Crystal  Space group  System  Method  Result
Pb3As2  R-3m, no. 166  -  DFT-r2SCAN  formation energy from the elements -0.1 eV atom⁻¹
SnGeSi2O8  Pmmm, no. 47  uniaxially strained by +0.5% along [010]  DFT-PBEsol  calculated lowest direct bandgap 2.256 eV
trichlorosulfonium hexachloroantimonate  C2/m, no. 12  -  r²SCAN+D4  density ρ 2.45 g/cm^3; ΔE vs. competing phases -45 meV atom⁻¹
K2MnI6  P21/c, no. 14  -  DFT-PBE  maximum local magnetic moment 3.23 Bohr magnetons; μ_0M_s 0.00 T; min(E_non-FM) − E_FM 0.0 meV per magnetic atom
K3Li2Th3P4  R-3m, no. 166  -  r²SCAN+rVV10  formation energy from the elements -1.0 eV atom⁻¹
AgAuTe  C222, no. 21  -  r²SCAN+rVV10  magnetic moment per atom 0.0 μ_B/atom
LaZr2Os5Ir  I4mm, no. 107  -  DFT-r2SCAN  density ρ 15.17 g/cm^3; ΔE vs. competing phases 642 meV atom⁻¹; cohesive energy per atom 6.82 eV atom⁻¹; electronic density of states at the Fermi level N(E_F) 0.75 per eV per atom
Nb2BCl2  P-3m1, no. 164  -  r²SCAN+rVV10  density ρ 5.17 g/cm^3; ΔE vs. competing phases 3 meV atom⁻¹; cohesive energy per atom 5.76 eV atom⁻¹; electronic density of states at the Fermi level N(E_F) 0.28 per eV per atom